We ran PET-OMAD-S (machine-learned potential) on HfTi3N4 [Pmmm] and found that its lowest zone-centre optic mode frequency (negative when imaginary) is 152.2 cm-1, its linear CTE α_avg (300 K) is 7.538 ppm/°C, its Grüneisen parameter at room temperature is 1.768, its CP(T = 300 K) is 152.16 J/(mol K) and its entropy at 298.15 K is 138.72 J/(mol K).
When SrMg₂SbBi [P3m1] is calculated with DFT (r2SCAN), the lowest zone-centre optic mode frequency (negative when imaginary) is 65.94 cm-1, the linear CTE α_avg (300 K) is 14.01 ppm/°C, the basal-plane linear expansion coefficient α⊥ at room temperature is 12.77 ppm/°C, the c-axis coefficient of thermal expansion (CTE) at room temperature is 16.49 ppm/°C, the Grüneisen parameter at room temperature is 1.299 and the CP(T = 300 K) is 121.25 J/(mol K).
In the lab, CdSO4 (orthorhombic, Pmn21) at ambient pressure shows a heat capacity of 99.6 J/(mol K) and a standard entropy of 123 J/(mol K) (298 K). When α-CdSO₄ (under 2 GPa pressure) is calculated with DFT (r2SCAN), the lowest zone-centre optic mode frequency (negative when imaginary) is 64.80 cm-1, the linear CTE α_avg (300 K) is 9.913 ppm/°C, the Grüneisen parameter at room temperature is 1.084, the CP(T = 300 K) is 100.68 J/(mol K) and the entropy at 298.15 K is 120.42 J/(mol K).
We ran DFT (r2SCAN) on Ti₆Al₂O [Fm3̄m] and found that its lowest zone-centre optic mode frequency (negative when imaginary) is 173.6 cm-1, its linear CTE α_avg (300 K) is 7.435 ppm/°C, its Grüneisen parameter at room temperature is 1.335, its CP(T = 300 K) is 195.75 J/(mol K) and its entropy at 298.15 K is 200.07 J/(mol K).